Computed values

NbSe<sub>2</sub>ICl (P-1) was studied in r²SCAN+rVV10, where its calculated band gap of the monolayer equals 1.30 eV, its calculated minimum direct band gap of the monolayer equals 1.40 eV and its calculated monolayer bandgap with SOC equals 1.28 eV.